Computed values

Calculations on lithium chromate(V) in Pc with r2SCAN+U yield a net magnetic moment of 1.00 μB per formula unit. With r²SCAN, we obtain for Be$_{3}$ScN$_{3}$ in P6$_{3}$/mmc a net magnetic moment of 0.00 μB per formula unit. Calculations on RbTlO2 in R-3m with HSE06 yield a net magnetic moment of 0.00 μB per formula unit. With r²SCAN, we obtain for Ba$_{3}$Tb$_{2}$O$_{5}$Cl$_{2}$ in I4/mmm (remark: other calculations of this phase find no net moment) a net magnetic moment of 12.0 μB per formula unit. Calculations on Mg$_{4}$Rh$_{2}$CoAu in R$\bar{3}$m with PBEsol+SOC (remark: another spin order may be lower) yield a net magnetic moment of 0.66 μB per formula unit. With LDA+U, we obtain for NdNi₄Ag intermetallic in F4̄3m, #216 (remark: doubtful: the run may have ended in a false, metastable or unconverged electronic or spin state; another spin order may be lower) a net magnetic moment of 1.69 μB per formula unit. With r²SCAN, we obtain for HfTaB$_{4}$ in Immm a net magnetic moment of 0.00 μB per formula unit. With r²SCAN, we obtain for Zr4Au3Al9 in R32 a net magnetic moment of 0.00 μB per formula unit. Calculations on LuC in Pm$\bar{3}$m with r²SCAN yield a net magnetic moment of 0.00 μB per formula unit. Calculations on Ni$_{6}$Au$_{3}$Ga$_{2}$ in P$\bar{1}$ with r²SCAN (remark: the magnetic order is undecided) yield a net magnetic moment of 2.00 μB per formula unit. With r2SCAN+U, we obtain for MgCo3P8O24 in C2 a net magnetic moment of 0.00 μB per formula unit. Calculations on Mg2MoO5 in P-1 with r²SCAN yield a net magnetic moment of 0.00 μB per formula unit.